First-principles data

Compound, Space group, Case, Functional, Remark, Result
Li2 O4 Te1, P4_122, -, HSE, -, theoretical direct gap E_g^dir 4.43 eV
amorphous Al61Nb39 oxide, -, -, r2SCAN+rVV10, a learned potential made the glass, Cahill-Watson-Pohl minimum thermal conductivity at T = 300 K 1.2 W m-1 K-1; Cahill-Pohl lower limit to the thermal conductivity at high T 1.4 W m-1 K-1; longitudinal elastic wave speed 6.46 km/s; transverse sound velocity v_t 3.51 km/s
Ge1 H6 Na2 O6, R-3, -, r2SCAN+rVV10, -, energy above the convex hull 0.0 meV per atom; atomisation energy per atom 3.95 eV/atom; density ρ 2.95 g cm⁻³
Bi1 Fe1 O9 Se3, P2_12_12_1, -, r2SCAN+U, -, G-modulus 23.6 GPa; Young's modulus E 60.2 GPa; Poisson's ratio (μ) 0.28; density ρ 5.02 g cm⁻³; bulk modulus B 44.1 GPa; universal elastic anisotropy index 1.4
Rh1 W2, Fd-3m, on the lattice of Cr2Rh, HISS, -, lowest optical phonon frequency at Γ (imaginary shown as negative) -44.75 1/cm
F1 O3 Se1 Y1, P2_1/m, p-type carriers, HSE06 + spin-orbit coupling, -, "S (600 K, doping 1e+18 cm⁻³) 750 uV/K; S (600 K, doping 1e+19 cm⁻³) 552 uV/K; S (600 K, doping 1e+20 cm⁻³) 354 uV/K; S (600 K, doping 1e+21 cm⁻³) 163 uV/K"
K3 O8 Pa1 Si2, P-3m1, -, HSE, -, theoretical direct gap E_g^dir 4.32 eV; theoretical energy gap including spin-orbit interaction 4.20 eV; theoretical SOC-corrected minimum direct gap 4.21 eV
amorphous Fe75B18Ta7, -, -, r²SCAN, a learned potential made the glass, "vibrational specific heat (harmonic, T = 500 K) 0.415 kJ/(kg K); vibrational specific heat (harmonic, T = 600 K) 0.421 kJ/(kg K)"